Simulation summary

Q: What does r2SCAN give for RhRu5Ta4 (C2/m)?
A: The unit-cell volume is 306.8 Å³ and the number of atoms in the cell is 20.

Q: What does r2SCAN give for FeRuIrGe (P4/nmm)?
A: The unit cell volume is 108.7 Å³ and the number of atoms in the cell is 8.

Task: estimate the HSE06 result for Pd2Pt (Cmcm).
Answer: volume of the conventional unit cell (12 atoms) 179.1 Å³

Q: What does HISS give for Ga4Al4Ti4Cd3Li (Fmm2)?
A: The cell volume (Z = 4) is 1037 Å³.

Task: estimate the r2SCAN result for K2LiOsO6 (Fmm2).
Answer: conventional cell volume 527.2 Å³ and number of atoms in the cell 40

Q: What does r2SCAN give for InCuRhMg (Pmmm)?
A: The cell volume V (Z = 1) is 62.62 Å³.

Task: estimate the r2SCAN result for BiLi2Cs (Pmmn).
Answer: unit cell volume (8 atoms) 270.2 Å³

Task: estimate the Stillinger-Weber (force field) result for Cd7S2Se3Te2 (R3m).
Answer: cell volume (hexagonal axes) 1196 Å³ and number of formula units Z 3

Q: What does rSCAN give for Hg2LiSi2 (P4/mbm)?
A: The cell volume V is 196.5 Å³ and the number of atoms in the cell is 10.

Task: estimate the PBEsol result for Zn2Se3O (Pn-3m).
Answer: cell volume V 214.0 Å³, number of atoms in the cell 12 and volume per atom 17.83 Å³

Q: What does r2SCAN give for K2RbFrBrCl3 (Pm)?
A: The cell volume is 296.8 Å³ and the number of formula units Z is 1.

Q: What does PBE+U give for Sn3GaEu4Li4 (P6_3mc)?
A: The unit cell volume is 652.8 Å³, the number of atoms in the cell is 24 and the volume per atom is 27.20 Å³.

Q: What does PBE+D3(BJ) give for Ca4PAsI2 (C2/m)?
A: The cell volume V (16 atoms) is 469.8 Å³.

Task: estimate the r2SCAN result for Al3YGe3 (P6_3mc).
Answer: unit cell volume 303.1 Å³ and number of formula units Z 2

Task: estimate the HSE12+SOC result for Mg2ScWO6 (C2/m).
Answer: cell volume V 218.6 Å³ and number of formula units Z 2

Q: What does PBEsol give for tetragonal SRO (I4/mcm)?
A: The unit cell volume (20 atoms) is 237.8 Å³.

Q: What does r2SCAN give for U4CPO2 (C2/m)?
A: The unit cell volume (Z = 2) is 267.0 Å³.

Q: What does HSE06 give for HfTiMoPt (P4mm)?
A: The volume of the conventional unit cell (4 atoms) is 67.27 Å³.

Q: What does rVV10 give for C23H11F5O2S2 (P-1)?
A: The cell volume (Z = 2) is 904.7 Å³.

Q: What does HSE06 give for Zn2Sb3I (C2/c)?
A: The cell volume is 722.4 Å³ and the number of atoms in the cell is 24.

Q: What does HSE06 give for InCuSiSe4 (I-4)?
A: The unit cell volume (14 atoms) is 356.5 Å³ and the volume per atom is 25.47 Å³.

Task: estimate the r2SCAN+rVV10 result for W3NaTe3 (P6_3/m).
Answer: conventional cell volume (Z = 2) 344.7 Å³

Q: What does PBEsol give for InZr2As (Cm)?
A: The cell volume V (8 atoms) is 174.5 Å³.

Task: estimate the rigid-ion Morse (force field) result for SnSi2O6 (C222).
Answer: volume of the unit cell (18 atoms) 302.6 Å³

Task: estimate the r2SCAN result for InMn3C (Pm-3m).
Answer: unit cell volume 68.15 Å³ and number of atoms in the cell 5

Task: estimate the r2SCAN result for Nb2Rb2F11 (I4/mmm).
Answer: conventional cell volume (30 atoms) 565.5 Å³

Q: What does r2SCAN+U give for La16CuNi7O32 (P-1)?
A: The conventional cell volume (56 atoms) is 765.0 Å³.

Task: estimate the r2SCAN+U result for MoAmBa2O6 (C2/m).
Answer: unit cell volume (20 atoms) 307.4 Å³

Task: estimate the r2SCAN result for Nd3Ga (Pm-3m).
Answer: volume of the unit cell (Z = 1) 114.0 Å³ and volume per atom 28.50 Å³

Q: What does PBE give for AgIn4AuSn4 (C2)?
A: The conventional cell volume is 522.6 Å³ and the number of atoms in the cell is 20.

Q: What does PBEsol give for MoW2Nb (P2/m)?
A: The unit cell volume (4 atoms) is 63.81 Å³.

Q: What does r2SCAN give for AgKCsF6 (Cm)?
A: The cell volume V is 313.7 Å³ and the number of formula units Z is 2.